## BaSrIrSi (R3m)
r2SCAN+rVV10 results
unit cell volume (hexagonal axes): 393.5 Å³
number of formula units Z: 3
volume per atom: 32.79 Å³

## Mo2VCrO6 (R3)
r2SCAN+U results
cell volume (hexagonal axes, Z = 3): 329.1 Å³

## GaSc3O (Pm-3m)
PBEsol results
cell volume V (5 atoms): 79.89 Å³

## Ag2ZnSiSeS3 (P1)
LDA results
cell volume: 162.9 Å³
number of formula units Z: 1
volume per atom: 20.36 Å³

## FrLiMoO4 (F-43m)
r2SCAN+U results
cell volume: 602.8 Å³
number of formula units Z: 4

## Mo2GeSi3 (P4/nmm)
PET-OMAD-S (machine-learned potential) results
conventional cell volume: 163.8 Å³
number of formula units Z: 2

## ZnCdSiSe4 (P222)
r2SCANh results
volume of the unit cell: 177.9 Å³
number of formula units Z: 1

## GaAl3As4 (I-42m)
HSE06 results
unit cell volume (16 atoms): 367.0 Å³